DFT results

DFT (r2SCAN) gives Sr2MgAl3Ge4 in P-4m2 a formation enthalpy of -0.4 eV atom⁻¹. the RPA on formation and cohesion (on r²SCAN's orbitals) gives antimonselite (Sb2Se3) a formation energy in the random phase approximation of -0.27 eV atom⁻¹ and a RPA cohesive energy of 2.79 eV atom⁻¹. Experiment gives Sb2Se3 (Pnma) a formation enthalpy of -127.6 kJ/mol (orthorhombic, 298 K) and a cohesive energy of 2.82 eV per atom (heats of formation). DFT (r2SCAN) predicts that Pt5HfSi in P4/mmm, tetragonal has an EFG asymmetry parameter η at the Hf site of 0.00, a principal component of the electric field gradient at the silicon site of 0.87 ×10²¹ V/m² and an EFG asymmetry parameter η at the Si site of 0.00. r²SCAN+U+rVV10 gives FeKH4P4O14 in P-1, triclinic a max. phonon frequency of 3035 cm⁻¹, a highest longitudinal-optic mode frequency at the Brillouin zone centre of 3035 cm⁻¹, an average phonon frequency ⟨ω⟩ of 686 cm⁻¹, a Debye temperature from the first moment of the phonon density of states of 1315 K, a largest gap in the vibrational density of states (VDOS) of 1328 cm⁻¹ and an energy of zero-point lattice vibrations of 127.5 meV atom⁻¹. DFT (r2SCAN) predicts that HgAg2Tl2F6 in C2/m, monoclinic has a hole effective mass m_h* at 2° to the [10−1] axis of 0.90 m_0, a hole effective mass along the b axis of 4.2 m_0 and an effective hole mass along a direction tilted 23° from the normal to the a–b plane of 6.7 m_0. r²SCAN+rVV10 gives a-Si21Sr8.6Al5.6B2.3O62.5 (remark: a learned potential made the glass) a mass density ρ_m of 2.922 g/cm³, a Young's modulus of 63.202 GPa, an average cation coordination of 4.637, an avg. bond length of 1.979 Å and a formation energy per atom (E_form) of -3.092 eV atom⁻¹. DFT (r2SCAN) predicts that Co2HfY2 in Immm, orthorhombic has a C11 of 106 GPa, a C12 of 73.0 GPa, a C13 of 61.9 GPa, a C22 of 135 GPa, a C23 of 29.4 GPa and a C33 of 124 GPa. DFT (r2SCAN) predicts that Pu2RhKS4 in Cmcm, orthorhombic has a partial DOS of Rh 4d states at E_F per eV and Rh atom of 0.85, a partial DOS of Pu 6d states at E_F per eV and Pu atom of 0.24, a partial DOS of Pu 5f states at E_F per eV and Pu atom of 2.34 and a partial DOS of S 3p states at E_F per eV and S atom of 0.14. DFT (r2SCAN) predicts that Pd2Sr3Ge4 in C2/m, monoclinic has a formation enthalpy of -0.8 eV atom⁻¹. DFT (r2SCAN) predicts that TiAl3 in I4/mmm has a C11 of 220 GPa, a C12 of 80.4 GPa, a C13 of 52.4 GPa, a C33 of 231 GPa, a C44 of 99.5 GPa and a C66 of 128 GPa. DFT (r2SCAN) predicts that Rb2S2O3·H2O in C2/m has an electron band mass of 0.79 m_0. r²SCAN+U+rVV10 predicts that Co2InBr8 in C2/m has a Co 3d orbital occupancy per atom of 7.3, an occupied Co 3d band center relative to the valence band maximum of -3.47 eV, an In 5s orbital occupancy per atom of 0.9, an occupied In 5s band center relative to the valence band maximum of -6.00 eV, an In 5p orbital occupancy per atom of 1.5 and a Br 4p orbital occupancy per atom of 5.4. PET-OMat-S (machine-learned potential) predicts that LaYInZn in F-43m has a lowest optical phonon frequency at Γ (imaginary shown as negative) of 88.39 cm⁻¹. r²SCAN+rVV10 gives MgBi2Se4 in R-3m, rhombohedral a mean Bi on-site force constant of 98 N/m, a mean Mg on-site force constant of 54 N/m and a mean Se on-site force constant of 79 N/m. HSE12s predicts that VMo2CrO6 in R3 has a D(E) averaged from about 0.2 eV below to about 0.2 eV above E_F of 0.340 states/eV per atom. r²SCAN + spin-orbit coupling gives p-type conduction in Li2SnO6H6 in P2_1/c, monoclinic (remark: The holes are so heavy that they may hop rather than move in bands, which the calculation assumes) a peak thermoelectric power factor per relaxation time at 300 K of 7.3 ×10¹⁰ W/(m K² s), a peak thermoelectric power factor per relaxation time at 600 K of 9.3 ×10¹⁰ W/(m K² s) and a peak thermoelectric power factor per relaxation time at 900 K of 9.3 ×10¹⁰ W/(m K² s). r²SCAN+rVV10 predicts that NpSc3Tl4Se8 in R-3m, rhombohedral has a cell volume per atom of 27 Å³ per atom. r²SCAN+U+rVV10 gives Fe7Sb10O18Cl8 in P-1 a valence band effective density of states N_v at 300 K of 7.3e+20 cm^-3, a separation of the two highest valence bands in the VBM spin channel of 0.05 eV and an E_VBM − E_VBM(opposite spin) of 0.31 eV. hybrid DFT (HSE06) gives IrSiSe in P2_1/c, monoclinic (carriers: electrons) a min[E_CB2(k) − E_CB1(k)] for k near the CBM (HSE06, up to 5 eV) of 0.17 eV. DFT (r2SCAN) predicts that GaRhNiLaP in P4/nmm, tetragonal has an absolute value of eQV_zz/h at the gallium nucleus of 16.0 MHz, a max. NQR freq. (Ga) of 8.02 MHz, a principal component of the electric field gradient at the phosphorus site of -1.45 ×10²¹ V/m² and an EFG asymmetry parameter η at the P site of 0.00. DFT (r2SCAN) gives Cu3AgIr in Cm, monoclinic (under biaxial strain of +3.6% in the (001) plane, other dimensions fixed) a lowest optical phonon frequency at Γ (imaginary shown as negative) of 46.16 cm⁻¹. HSE06+BSE predicts that Rb4HClBr2 in P2/m, monoclinic (-3% strain along [001], no Poisson relaxation) has an exciton binding energy (lowest direct state) of 1.407 eV, a first bright exciton energy E_X of 3.393 eV and a 589 nm refractive index with excitonic contributions included of 1.844. DFT (r2SCAN) gives Rb2GaB5O10·4H2O in C222_1, orthorhombic a hole effective mass along the c axis of 6.5 m_0, a hole effective mass along a of 12 m_0 and a hole effective mass along the b axis of 29 m_0. r²SCAN+rVV10 with HSE06 band edges gives H_i in ScI3 in R-3, rhombohedral (under the most favorable growth conditions for the defect) an energy of formation for net charge +1 with the electron chemical potential at the VBM of 0.52 eV, an energy of formation for net charge 0 with the electron chemical potential at the VBM of 2.64 eV and an energy of formation for net charge -1 with the electron chemical potential at the VBM of 3.68 eV.